DFT results

We ran r2SCAN+rVV10 with HSE06 band edges on the cubic MgSe(100)/orthorhombic Sr$_{2}$Si(010) heterointerface, fit 3 and found that its valence band offset E$_{v}$(MgSe) − E$_{v}$(Sr$_{2}$Si) is -1.88 eV and its conduction band offset E$_{c}$(MgSe) − E$_{c}$(Sr$_{2}$Si) is -0.131 eV.

We ran r2SCAN+rVV10 with HSE06 band edges on the perovskite SrBiO$_{3}$(011)/orthorhombic InVO$_{4}$(011) heterointerface and found that its valence band offset E$_{v}$(SrBiO$_{3}$) − E$_{v}$(InVO$_{4}$) is 2.21 eV and its conduction band offset E$_{c}$(SrBiO$_{3}$) − E$_{c}$(InVO$_{4}$) is -1.35 eV.

We ran r2SCAN+rVV10 with HSE06 band edges on the orthorhombic Ba$_{2}$ZnSb$_{2}$(010)/rhombohedral BaNiF$_{6}$(10$\bar{1}$0) heterointerface and found that its valence band offset E$_{v}$(Ba$_{2}$ZnSb$_{2}$) − E$_{v}$(BaNiF$_{6}$) is 3.62 eV.

When P63/mmc InGaO3(10-12) on F-43m BP(110) is calculated with r2SCAN+rVV10 with HSE06 band edges, the valence band offset E$_{v}$(InGaO$_{3}$) − E$_{v}$(BP) is -3.24 eV and the conduction band offset E$_{c}$(InGaO$_{3}$) − E$_{c}$(BP) is -1.89 eV.

When the cubic ZnS(110)/tetragonal InGaP$_{2}$(001) [zincblende (100)] heterointerface is calculated with r2SCAN+rVV10 with HSE06 band edges, the valence band offset E$_{v}$(ZnS) − E$_{v}$(InGaP$_{2}$) is -0.867 eV and the conduction band offset E$_{c}$(ZnS) − E$_{c}$(InGaP$_{2}$) is 0.757 eV.

We ran r2SCAN+rVV10 with HSE06 band edges on the rhombohedral InSe(0001)/palmierite-type Ba$_{3}$P$_{2}$O$_{8}$(0001) heterointerface and found that its valence band offset E$_{v}$(InSe) − E$_{v}$(Ba$_{3}$P$_{2}$O$_{8}$) is -0.04 eV and its conduction band offset E$_{c}$(InSe) − E$_{c}$(Ba$_{3}$P$_{2}$O$_{8}$) is -5.97 eV.

When the TiO$_{2}$(110) (P4$_{2}$/mnm)/orthorhombic MgTe$_{2}$O$_{5}$(110) heterointerface is calculated with r2SCAN+rVV10 with HSE06 band edges, the valence band offset E$_{v}$(TiO$_{2}$) − E$_{v}$(MgTe$_{2}$O$_{5}$) is -1.22 eV and the conduction band offset E$_{c}$(TiO$_{2}$) − E$_{c}$(MgTe$_{2}$O$_{5}$) is -1.12 eV.

We ran r2SCAN+rVV10 with HSE06 band edges on the tetragonal MgSiAs$_{2}$(001)/cubic GaAs(100) heterointerface, fit 2 (remark: not checked against measurements) and found that its valence band offset E$_{v}$(MgSiAs$_{2}$) − E$_{v}$(GaAs) is -0.35 eV and its conduction band offset E$_{c}$(MgSiAs$_{2}$) − E$_{c}$(GaAs) is 0.10 eV.